Within r2SCAN+rVV10, NaLi3Sr2S4 (space group P4/nmm) is found to have a shear modulus of 33 GPa and an E-modulus of 81 GPa.